First-principles data

Within DFT (LDA), CMo₂ (P3̄m1) is found to have a unit-cell volume of 36.17 Å³, a number of atoms in the cell of 3 and a volume per atom of 12.06 Å³.
SnPdMgLi (P4̄2m) was studied in DFT-PBEsol, where its unit-cell volume (16 atoms) equals 268.8 Å³.
Ti₃GeO (Cmcm) was studied in DFT-r2SCAN, where its unit-cell volume (Z = 4) equals 266.2 Å³.
Within r2SCAN+rVV10, LaBaO (P4/nmm) is found to have a unit-cell volume of 230.5 Å³ and a number of atoms in the cell of 6.